PET-MAD, harmonic, at constant volume, on a structure that the potential relaxed and DFT didn't predicts that YMo₂N₃ (#147) has a harmonic phonon heat capacity at 298 K calculated with a machine-learned potential of 111.6 J/(mol K).
a learned potential, harmonic, at constant volume, without any electrons' part, on a structure that the potential relaxed and DFT didn't predicts that Ca8PbCu7F32 (Cmmm) (element: Pb) has a harmonic phonon heat capacity at 298 K calculated with a machine-learned potential of 1027 J/(mol K).
PET-OMat, harmonic, at constant volume, on a structure that the potential relaxed and DFT didn't predicts that Y₂CuHfO₆ (#60) has a harmonic phonon heat capacity at 298 K calculated with a machine-learned potential of 203 J/(mol K).
a learned potential, harmonic, at constant volume, without any electrons' part, on a structure that the potential relaxed and DFT didn't predicts that Ba3BiO (Pm-3m) has a harmonic phonon heat capacity at 298 K calculated with a machine-learned potential of 121.0 J/(mol K).
a learned potential, harmonic, at constant volume, without any electrons' part, on a structure that the potential relaxed and DFT didn't predicts that Ni11BeGe4 (I41/amd) (element: Be) has a harmonic phonon heat capacity at 298 K calculated with a machine-learned potential of 365 J/(mol K).
a learned potential, harmonic, at constant volume, without any electrons' part, on a structure that the potential relaxed and DFT didn't gives Ag₂ScCl₇ (#2) a harmonic phonon heat capacity at 298 K calculated with a machine-learned potential of 233 J/(mol K).
PET-MAD, harmonic, at constant volume, on a structure that the potential relaxed and DFT didn't gives LaSbTe₃ (#63) a harmonic phonon heat capacity at 298 K calculated with a machine-learned potential of 122.5 J/(mol K).
PET-MAD, harmonic, at constant volume, on a structure that the potential relaxed and DFT didn't predicts that AgTiNbO₅ (#12) has a harmonic phonon heat capacity at 298 K calculated with a machine-learned potential of 155.2 J/(mol K).
a learned potential, harmonic, at constant volume, without any electrons' part, on a structure that the potential relaxed and DFT didn't gives Ti₅GaSb₃ (#193) a harmonic phonon heat capacity at 298 K calculated with a machine-learned potential of 207.9 J/(mol K).
a learned potential, harmonic, at constant volume, on a structure that the potential relaxed and DFT didn't gives Li₃CaCuTe₃ (#160) a harmonic phonon heat capacity at 298 K calculated with a machine-learned potential of 184.0 J/(mol K).
PET-MAD, harmonic, at constant volume, on a structure that the potential relaxed and DFT didn't predicts that Y₃S₅ (#14) has a harmonic phonon heat capacity at 298 K calculated with a machine-learned potential of 182.4 J/(mol K).
a learned potential, harmonic, at constant volume, without any electrons' part, on a structure that the potential relaxed and DFT didn't predicts that Zr5Te4 (I4/m) has a harmonic phonon heat capacity at 298 K calculated with a machine-learned potential of 214.2 J/(mol K).